Simulation summary

Compound & Space group & Method & Result \\
\hline
RaBaHf$_{2}$O$_{6}$ & P4/mmm & hybrid DFT (HSE06) & unit cell volume 147.6 Å³; number of atoms in the cell 10 \\
Ti$_{2}$GeO$_{6}$ & C2 & DFT (PBEsol) & unit cell volume (Z = 2) 306.3 Å³ \\
LaGa$_{6}$Al & P4/mmm & DFT (r2SCAN) & unit cell volume 159.7 Å³; number of atoms in the cell 8 \\
TlBiHgTe$_{3}$ & Cmcm & r2SCAN+rVV10 & unit cell volume (Z = 4) 784.3 Å³ \\
BaMnO3 & R-3m & DFT (r2SCAN) & unit cell volume (hexagonal axes, 60 atoms) 755.4 Å³; volume per atom 12.59 Å³ \\
WMn$_{2}$Ge & P4/mmm & WC & unit cell volume 50.15 Å³; number of formula units Z 1 \\
rhombohedral Al$_{4}$C$_{3}$ & R$\bar{3}$m & optB88-vdW & unit cell volume (hexagonal axes) 243.8 Å³; number of atoms in the cell 21 \\
Y2ZrScSn4 & Cm & MS-B86bl & unit cell volume 405.8 Å³; number of formula units Z 2 \\